Computed values

When Ge3Si2C [P3m1] is calculated with SevenNet-0 (machine-learned potential) (remark: doubtful: it relaxed to a cell whose proportions differ from the given one's by over 8%), the bulk elastic modulus is 89 GPa.
When Mg2TiNbO5N [P1] is calculated with DFT (r2SCAN), the bulk elastic modulus is 170 GPa.
We ran r2SCAN+rVV10 on CsSH [I4/m] and found that its bulk elastic modulus is 18 GPa.
We ran r2SCAN+rVV10 on MgRhP [Pnma] and found that its bulk elastic modulus is 149 GPa.
When Mo2IrRh [Cmmm] is calculated with PET-OMat-S (machine-learned potential), the bulk elastic modulus is 278 GPa.
When NaTi12B6O6N6 [P-62m] is calculated with DFT (r2SCAN), the bulk elastic modulus is 123 GPa.
When CoSn2O5 [Cmcm] is calculated with r2SCAN+U, the bulk elastic modulus is 162 GPa.
We ran DFT (r2SCAN) on ScHf2ZrAs4 [P2/m] and found that its bulk elastic modulus is 120 GPa.
We ran DFT (r2SCAN) on ZrNbNiSi2 [C2/m] and found that its bulk elastic modulus is 186 GPa.
When La3AsTe2 [P-3m1] is calculated with r2SCAN+rVV10, the bulk elastic modulus is 64 GPa.
We ran DFT (r2SCAN) on LaNb2Ge2 [I4/mmm] and found that its bulk elastic modulus is 118 GPa.
When NdIr2Ge2 [P4/nmm] is calculated with DFT (r2SCAN), the bulk elastic modulus is 169 GPa.